Calculated properties

- hexagonal AlN (11$\bar{2}$0)/cubic AlP (110) interface: r2SCAN+rVV10 with HSE06 band edges valence offset (film less substrate) -1.73 eV, conduction offset (film less substrate) 1.65 eV
- cubic SiGe (110)/tetragonal BaTiO$_{3}$ (110) interface: r2SCAN+rVV10 with HSE06 band edges valence offset (film less substrate) 3.24 eV, conduction offset (film less substrate) 0.960 eV
- tetragonal ZnSiAs$_{2}$ (110)/tetragonal CuAlSe$_{2}$ (110) interface: HSE06 hybrid DFT (remark: not checked against measurements) valence offset (film less substrate) 0.54 eV, conduction offset (film less substrate) -0.07 eV
- rhombohedral InF$_{3}$ (0001)/SiO$_{2}$ (101) [P4$_{1}$2$_{1}$2] interface: r2SCAN+rVV10 with HSE06 band edges valence offset (film less substrate) -2.86 eV, conduction offset (film less substrate) -3.97 eV